α-Ga(111)/monoclinic As2Se3(010); r2SCAN+rVV10; minimum distance across the interface d_min 2.51 Å; potential step due to the interface dipole -0.63 eV
Pm-3m Ti3AlN(100) on Cmcm BaZnOS(010); r2SCAN+rVV10; minimum distance across the interface d_min 2.45 Å; potential step due to the interface dipole 0.94 eV
Im-3m Ta(111) on P-1 In4Sn3O12(001); r2SCAN+rVV10; minimum distance across the interface d_min 1.96 Å; potential step due to the interface dipole -0.99 eV
fluorite-type NiSi2(110)/tetragonal ZnGeAs2(100); r2SCAN+rVV10; minimum distance across the interface d_min 2.29 Å; potential step due to the interface dipole 0.15 eV
SiO2(001) [P41212]/monoclinic LaNbO4(110); r2SCAN+rVV10; minimum distance across the interface d_min 1.64 Å
hexagonal MoC(10-11)/rhombohedral Ca2PI(0001); r2SCAN+rVV10; minimum distance across the interface d_min 2.87 Å; potential step due to the interface dipole 0.402 eV
tetragonal Ti5Si4(001)/tetragonal Ca4As2O(001); r2SCAN+rVV10; minimum distance across the interface d_min 2.54 Å; potential step due to the interface dipole 0.793 eV
tetragonal NbAs(001)/cubic AgSbF6(100); r2SCAN+rVV10; minimum distance across the interface d_min 2.00 Å